Calculated properties

When InAg₂Hf (Fm3̄m) is calculated with DFT-PBEsol, the mean atomic volume is 19 Å³ per atom.
We ran PBEsol+DMFT at 600 K with a fixed double counting on MnTbC₂ (Amm2) (double counting: fixed, kelvin: 600) (remark: 4f levels left out) and found that its relative DMFT spectral weight of the magnetic ions at the poorer gap edge (taken as 0 for no gap or a gap set by a wide band) is 0.0 %.